Calculated properties

| compound | symmetry | theory | result |
|---|---|---|---|
| LaNiPO | P4/nmm | DFT (r2SCAN) | interband ε2 (3 eV) 5.8; interband ε2 (5 eV) 4.9 |
| SrRh2Sb | R-3m | DFT (r2SCAN) | interband ε2 (3 eV) 15; interband ε2 (5 eV) 4.6 |
| BaPd3P2 | No. 12 | DFT (r2SCAN) | interband ε2 (3 eV) 7.5; interband ε2 (5 eV) 5.5 |
| CrRh2Pd | No. 123 | DFT (r2SCAN) | interband ε2 (0.5 eV) 144; interband ε2 (0.75 eV) 83; interband ε2 (1 eV) 67; interband ε2 (1.25 eV) 52; interband ε2 (1.5 eV) 40; interband ε2 (2 eV) 28 |